Computed values

According to r2SCAN, from the Fermi surface, Sb2AsTe [No. 166] has a mean free-carrier plasma frequency ω_pl of 9.34 eV. According to r2SCAN, from the Fermi surface, AlTi3C4 [No. 221] has a mean free-carrier plasma frequency ω_pl of 4.58 eV.